Calculations on rhombohedral Na₃CuSe₂ in R-3c with r2SCAN yield a density ρ of 3.23 g/cm^3, an energy relative to competing phases of 29 meV atom⁻¹ and an atomization energy per atom of 3.01 eV atom⁻¹.
With r2SCAN, we obtain for La5Rh2Ga5 in C2/m a ħω_p (intraband, unscreened) of 2.46 eV, a minimum principal-axis bare plasma energy ħω_p,min of 2.20 eV, a lowest plasmon energy of 12.49 eV, a localized surface plasmon resonance quality factor −ε1/ε2 at 633 nm of 0.18, an αs (opaque sample) of 41 % and a luminous transmittance T_lum for a 10 nm thin film of 28 %.
Calculations on tetragonal BaCaTi₂N₄ in P4mm with r2SCAN yield an energy separation ΔE to the next valence band of 0.00 eV.
Calculations on tetragonal Ca₂Pd₄AgSn₃ in P-4m2 with r2SCAN yield a Re εr at 633 nm wavelength of -10 and an imaginary part of the dielectric function at 633 nm of 9.0.
Calculations on trigonal LaPdCrO₆ in P-31c with r2SCAN yield a me* of 2.60 mₑ.
Calculations on monoclinic PdSe₂ (palladium diselenide) in P2₁/c (biaxially strained by -1% in the (001) plane) with r²SCAN+rVV10 yield a lowest q = 0 optical phonon frequency ν_opt (minus sign if imaginary) of 79.52 cm⁻¹.
With r2SCAN, we obtain for Ca2Rh2Al in Immm a resistivity temperature coefficient α at 300 K of 0.36 % per K, an electrical resistivity at 77 K of 2.3 micro-ohm cm, a 8 nm wire resistivity at 300 K along the best of three axes of 17 micro-ohm cm, an electronic mean free path λ at T = 300 K weighted by contribution to the current of 12 nm, a Drude relaxation time at 300 K of 16 fs and an electronic contribution to the thermal conductivity at 300 K (Wiedemann–Franz law) of 58 W m⁻¹ K⁻¹.
With CCSD(T) embedded in RPA+, we obtain for Va_{Br} migration in rock-salt lithium bromide (q = +1) a 1NN hop barrier (d = 3.87 Å) of 0.71 eV.
With r2SCAN, we obtain for Y6MgSi2S14 in P3 a highest longitudinal-optic (LO) polar mode frequency of 581 cm⁻¹.
With DD-RSH-CAM, we obtain for a Li_{Zn} center in tetragonal ZnAl₂Te₄ (zinc aluminum telluride) in I-4 an ε(−/0) − Ev of 0.09 eV and an Ec − ε(−/0) of 2.61 eV.
With r²SCAN+rVV10, we obtain for monoclinic FrCrP₂S₇ in C2 an electric field gradient Vzz at Fr of 16.6 ×10²¹ V/m², a Fr-site field-gradient asymmetry parameter of 0.57, an electric field gradient Vzz at Cr of -0.54 ×10²¹ V/m², a Cr-site field-gradient asymmetry parameter of 0.48, an abs(CQ) for Cr of 1.97 MHz and a highest pure quadrupole resonance frequency of chromium of 1.02 MHz.
Experiment gives Cu3N (Pm-3m) a = 3.813 Å (anti-ReO3 type). With r2SCAN, we obtain for Cu3N in Pm-3m a lattice parameter a of 3.788 Å.